{"formula": "Rb₂Hg₃Te₄", "sg": "#60", "xc": "r²SCAN with spin–orbit coupling", "magnitude of the valence-band spin splitting [meV]": 0.00, "valence-band spin-splitting strength αv [eV Å]": 0.00, "CB spin splitting [meV]": 0.00, "k-linear conduction-band spin-splitting coefficient [eV Å]": 0.00}
{"formula": "Li₃AgSe₂", "sg": "#72", "xc": "r²SCAN with spin–orbit coupling", "magnitude of the valence-band spin splitting [meV]": 0.00, "valence-band spin-splitting strength αv [eV Å]": 0.00, "CB spin splitting [meV]": 0.00, "k-linear conduction-band spin-splitting coefficient [eV Å]": 0.00}
{"formula": "C₃₂H₃₄B₂N₄O₄", "sg": "#2", "xc": "r²SCAN with spin–orbit coupling", "magnitude of the valence-band spin splitting [meV]": 0.00, "valence-band spin-splitting strength αv [eV Å]": 0.00, "CB spin splitting [meV]": 0.00, "k-linear conduction-band spin-splitting coefficient [eV Å]": 0.00}
{"formula": "Rb₃YTa₂O₈", "sg": "#164", "xc": "r²SCAN with spin–orbit coupling", "magnitude of the valence-band spin splitting [meV]": 0.00, "valence-band spin-splitting strength αv [eV Å]": 0.00, "CB spin splitting [meV]": 0.00, "k-linear conduction-band spin-splitting coefficient [eV Å]": 0.00}
{"formula": "CaAl₂B₂₈", "sg": "#1", "xc": "r²SCAN with spin–orbit coupling", "magnitude of the valence-band spin splitting [meV]": 0.00, "CB spin splitting [meV]": 0.00}
{"formula": "CaYAuS₃", "sg": "#63", "xc": "r²SCAN with spin–orbit coupling", "magnitude of the valence-band spin splitting [meV]": 0.00, "valence-band spin-splitting strength αv [eV Å]": 0.00, "CB spin splitting [meV]": 0.00, "k-linear conduction-band spin-splitting coefficient [eV Å]": 0.00}
{"formula": "C3H3O2Br", "sg": "Cmc21", "xc": "r²SCAN with spin–orbit coupling", "magnitude of the valence-band spin splitting [meV]": 5, "CB spin splitting [meV]": 2}
{"formula": "Ag₃TaS₄", "sg": "#31", "xc": "r²SCAN with spin–orbit coupling", "magnitude of the valence-band spin splitting [meV]": 0.00, "valence-band spin-splitting strength αv [eV Å]": 0.12, "CB spin splitting [meV]": 8, "k-linear conduction-band spin-splitting coefficient [eV Å]": 0.17}
{"formula": "Cs₂TlAs", "sg": "#38", "xc": "r²SCAN with spin–orbit coupling", "magnitude of the valence-band spin splitting [meV]": 82, "CB spin splitting [meV]": 130}
{"formula": "Na2BiInCl6", "sg": "R3", "xc": "r²SCAN with spin–orbit coupling", "magnitude of the valence-band spin splitting [meV]": 6, "valence-band spin-splitting strength αv [eV Å]": 0.11, "CB spin splitting [meV]": 100, "k-linear conduction-band spin-splitting coefficient [eV Å]": 0.48}
{"formula": "Rb₃TlF₆", "sg": "#139", "xc": "r²SCAN with spin–orbit coupling", "magnitude of the valence-band spin splitting [meV]": 0.00, "valence-band spin-splitting strength αv [eV Å]": 0.00, "CB spin splitting [meV]": 0.00, "k-linear conduction-band spin-splitting coefficient [eV Å]": 0.00}
{"formula": "ZrNb₃O₆", "sg": "#148", "xc": "r²SCAN with spin–orbit coupling", "magnitude of the valence-band spin splitting [meV]": 0.00, "valence-band spin-splitting strength αv [eV Å]": 0.00, "CB spin splitting [meV]": 0.00, "k-linear conduction-band spin-splitting coefficient [eV Å]": 0.00}
{"formula": "C₂₀H₂₄Cl₂N₈Ru", "sg": "#79", "xc": "r²SCAN with spin–orbit coupling", "magnitude of the valence-band spin splitting [meV]": 14, "valence-band spin-splitting strength αv [eV Å]": 0.11, "CB spin splitting [meV]": 3}
{"formula": "AgCuSe (copper silver selenide)", "sg": "#62", "xc": "r²SCAN with spin–orbit coupling", "magnitude of the valence-band spin splitting [meV]": 0.00, "valence-band spin-splitting strength αv [eV Å]": 0.00, "CB spin splitting [meV]": 0.00, "k-linear conduction-band spin-splitting coefficient [eV Å]": 0.00}
{"formula": "ordered BBr₀.₅Cl₂.₅", "sg": "#6", "xc": "r²SCAN with spin–orbit coupling", "magnitude of the valence-band spin splitting [meV]": 6, "CB spin splitting [meV]": 2}
{"formula": "NaCa₂ReN₄", "sg": "#31", "xc": "r²SCAN with spin–orbit coupling", "magnitude of the valence-band spin splitting [meV]": 0.00, "CB spin splitting [meV]": 0.00, "k-linear conduction-band spin-splitting coefficient [eV Å]": 0.07}
{"formula": "CaMgAsI", "sg": "#166", "xc": "r²SCAN with spin–orbit coupling", "magnitude of the valence-band spin splitting [meV]": 0.00, "valence-band spin-splitting strength αv [eV Å]": 0.00, "CB spin splitting [meV]": 0.00, "k-linear conduction-band spin-splitting coefficient [eV Å]": 0.00}
{"formula": "Sn(SO₄)₂ (tin(IV) sulfate)", "sg": "#12", "xc": "r²SCAN with spin–orbit coupling", "magnitude of the valence-band spin splitting [meV]": 0.00, "valence-band spin-splitting strength αv [eV Å]": 0.00, "CB spin splitting [meV]": 0.00, "k-linear conduction-band spin-splitting coefficient [eV Å]": 0.00}
{"formula": "ordered Hg₀.₅Zn₀.₅S", "sg": "#156", "xc": "r²SCAN with spin–orbit coupling", "magnitude of the valence-band spin splitting [meV]": 0.00, "CB spin splitting [meV]": 0.00, "k-linear conduction-band spin-splitting coefficient [eV Å]": 0.12}
{"formula": "CsGa₂H₃P₂O₁₀", "sg": "#14", "xc": "r²SCAN with spin–orbit coupling", "magnitude of the valence-band spin splitting [meV]": 0.00, "valence-band spin-splitting strength αv [eV Å]": 0.00, "CB spin splitting [meV]": 0.00, "k-linear conduction-band spin-splitting coefficient [eV Å]": 0.00}
{"formula": "C₁₂H₁₂BrIO₂", "sg": "#2", "xc": "r²SCAN with spin–orbit coupling", "magnitude of the valence-band spin splitting [meV]": 0.00, "valence-band spin-splitting strength αv [eV Å]": 0.00, "CB spin splitting [meV]": 0.00, "k-linear conduction-band spin-splitting coefficient [eV Å]": 0.00}
{"formula": "NaBa2NpO6", "sg": "C2/m", "xc": "r²SCAN with spin–orbit coupling", "magnitude of the valence-band spin splitting [meV]": 0.00, "valence-band spin-splitting strength αv [eV Å]": 0.00, "CB spin splitting [meV]": 0.00, "k-linear conduction-band spin-splitting coefficient [eV Å]": 0.00}
{"formula": "C₆H₁₅NO₂", "sg": "#2", "xc": "r²SCAN with spin–orbit coupling", "magnitude of the valence-band spin splitting [meV]": 0.00, "valence-band spin-splitting strength αv [eV Å]": 0.00, "CB spin splitting [meV]": 0.00, "k-linear conduction-band spin-splitting coefficient [eV Å]": 0.00}
{"formula": "AgZnPS₄", "sg": "#33", "xc": "r²SCAN with spin–orbit coupling", "magnitude of the valence-band spin splitting [meV]": 0.00, "valence-band spin-splitting strength αv [eV Å]": 0.07, "CB spin splitting [meV]": 0.00}
{"formula": "Rb₂LiRhCl₆", "sg": "#164", "xc": "r²SCAN with spin–orbit coupling", "magnitude of the valence-band spin splitting [meV]": 0.00, "valence-band spin-splitting strength αv [eV Å]": 0.00, "CB spin splitting [meV]": 0.00, "k-linear conduction-band spin-splitting coefficient [eV Å]": 0.00}
{"formula": "KNa₄CuO₂S", "sg": "#123", "xc": "r²SCAN with spin–orbit coupling", "magnitude of the valence-band spin splitting [meV]": 0.00, "valence-band spin-splitting strength αv [eV Å]": 0.00, "CB spin splitting [meV]": 0.00, "k-linear conduction-band spin-splitting coefficient [eV Å]": 0.00}
{"formula": "YNbO₂(TeO₃)₂", "sg": "#64", "xc": "r²SCAN with spin–orbit coupling", "magnitude of the valence-band spin splitting [meV]": 0.00, "valence-band spin-splitting strength αv [eV Å]": 0.00, "CB spin splitting [meV]": 0.00, "k-linear conduction-band spin-splitting coefficient [eV Å]": 0.00}
{"formula": "FrCu2BrCl2", "sg": "P21/m", "xc": "r²SCAN with spin–orbit coupling", "magnitude of the valence-band spin splitting [meV]": 0.00, "valence-band spin-splitting strength αv [eV Å]": 0.00, "CB spin splitting [meV]": 0.00, "k-linear conduction-band spin-splitting coefficient [eV Å]": 0.00}
{"formula": "C₈H₇IO", "sg": "#9", "xc": "r²SCAN with spin–orbit coupling", "magnitude of the valence-band spin splitting [meV]": 6, "valence-band spin-splitting strength αv [eV Å]": 0.11, "CB spin splitting [meV]": 6}
{"formula": "C₄H₆N₂O₇SSr", "sg": "#2", "xc": "r²SCAN with spin–orbit coupling", "magnitude of the valence-band spin splitting [meV]": 0.00, "valence-band spin-splitting strength αv [eV Å]": 0.00, "CB spin splitting [meV]": 0.00, "k-linear conduction-band spin-splitting coefficient [eV Å]": 0.00}
{"formula": "PaSbS4", "sg": "C2/m", "xc": "r²SCAN with spin–orbit coupling", "magnitude of the valence-band spin splitting [meV]": 0.00, "valence-band spin-splitting strength αv [eV Å]": 0.00, "CB spin splitting [meV]": 0.00, "k-linear conduction-band spin-splitting coefficient [eV Å]": 0.00}
{"formula": "Ba₃As₄O", "sg": "#14", "xc": "r²SCAN with spin–orbit coupling", "magnitude of the valence-band spin splitting [meV]": 0.00, "valence-band spin-splitting strength αv [eV Å]": 0.00, "CB spin splitting [meV]": 0.00, "k-linear conduction-band spin-splitting coefficient [eV Å]": 0.00}